Computed values

Crystal & Symmetry & Functional & Result \\
\hline
FeHfSbO6 & P42nm & r2SCAN+U & volume of the unit cell 209.2 Å³; number of formula units Z 2 \\
CuAuSn & I4/mmm, No. 139 & PET-OMat-S (machine-learned potential) & volume of the unit cell 224.6 Å³; number of formula units Z 4 \\
V6NiP & P3 & PBEsol & volume of the unit cell (24 atoms) 290.9 Å³ \\
Y2Bi2AsCl & P3m1 & r2SCAN+rVV10 & volume of the unit cell (Z = 2) 358.4 Å³ \\
Y₃NiZn₂ & P2/m, No. 10 & HSE06 & volume of the unit cell (Z = 1) 129.9 Å³ \\
Ta5NbV2C8 & P2/m & r2SCAN & volume of the unit cell (16 atoms) 171.1 Å³ \\
Ti₂CrC₃ & P3̄m1, No. 164 & r2SCAN & volume of the unit cell (Z = 1) 57.78 Å³ \\
Mg₆Ti₂NbPb₃ & C2/m, No. 12 & r2SCAN+SOC & volume of the unit cell 488.7 Å³; number of atoms in the cell 24 \\